Simulation summary

With r2SCAN+rVV10, we obtain for C$_{13}$H$_{15}$ClN$_{2}$O$_{4}$ in P$\bar{1}$, No. 2 an E_above_hull of 285 meV per atom, an E$_{coh}$ per atom of 4.75 eV atom⁻¹ and a density ρ of 1.54 g/cm³.
With r2SCAN, we obtain for K3NdDy2O6 in C2/m (remark: 4f levels left out) an E_above_hull of 6 meV per atom and a density ρ of 5.70 g/cm³.
Calculations on Na$_{4}$BeBr$_{6}$ in Cc, No. 9 with r2SCAN+rVV10 yield an E_above_hull of 54 meV per atom, an E$_{coh}$ per atom of 3.14 eV atom⁻¹ and a density ρ of 3.02 g/cm³.
Calculations on CH$_{6}$CaN$_{2}$O$_{10}$Re$_{2}$ in P$\bar{1}$, No. 2 with r2SCAN+rVV10 yield an E_above_hull of 41 meV per atom, an E$_{coh}$ per atom of 4.99 eV atom⁻¹, a density ρ of 3.98 g/cm³ and a heat of formation with spin-orbit effects included of -1.442 eV atom⁻¹.
Calculations on LiBF$_{4}$·H$_{2}$O in Pnna, No. 52 with r2SCAN yield an E_above_hull of 0.0 meV per atom, an E$_{coh}$ per atom of 4.57 eV atom⁻¹ and a density ρ of 2.21 g/cm³.
With r2SCAN+U, we obtain for Fe$_{3}$CrSn$_{2}$(PO$_{4}$)$_{6}$ in R3, No. 146 an E_above_hull of 88 meV per atom, a density ρ of 3.74 g/cm³ and a heat of formation with spin-orbit effects included of -2.188 eV atom⁻¹.
Calculations on YAgMo$_{2}$O$_{8}$ in C2/m, No. 12 with r2SCAN yield an E_above_hull of 0.0 meV per atom, an E$_{coh}$ per atom of 5.74 eV atom⁻¹ and a density ρ of 5.66 g/cm³.
Calculations on FeTe in Cmme, No. 67 with r2SCAN+rVV10 yield an E_above_hull of 0.0 meV per atom, an E$_{coh}$ per atom of 3.82 eV atom⁻¹, a density ρ of 6.06 g/cm³ and a heat of formation with spin-orbit effects included of -0.095 eV atom⁻¹. In the lab, FeTe (P4/nmm) shows a cohesive energy of 650 kJ/mol (heats of formation). In the lab, FeTe (tetragonal, P4/nmm) shows a density of 6.8 g/cm³ (298 K).
With r2SCAN+U, we obtain for Fr$_{2}$Ti$_{2}$O$_{5}$ in C2/m, No. 12 an E_above_hull of 0.0 meV per atom, a density ρ of 6.13 g/cm³ and a heat of formation with spin-orbit effects included of -2.836 eV atom⁻¹.
With r2SCAN+rVV10, we obtain for C$_{6}$H$_{4}$Au$_{2}$Cl$_{6}$N$_{2}$S$_{2}$ in C2/c, No. 15 an E_above_hull of 163 meV per atom, an E$_{coh}$ per atom of 4.13 eV atom⁻¹, a density ρ of 3.29 g/cm³ and a heat of formation with spin-orbit effects included of -0.187 eV atom⁻¹.
With r2SCAN+rVV10, we obtain for KY$_{2}$AgSe$_{4}$ in Cmcm, No. 63 an E_above_hull of 24 meV per atom, an E$_{coh}$ per atom of 4.67 eV atom⁻¹ and a density ρ of 5.05 g/cm³.
With r2SCAN+rVV10, we obtain for TlHgBr5 in C2/c an E_above_hull of 94 meV per atom, an E$_{coh}$ per atom of 1.97 eV atom⁻¹, a density ρ of 5.53 g/cm³ and a heat of formation with spin-orbit effects included of -0.458 eV atom⁻¹.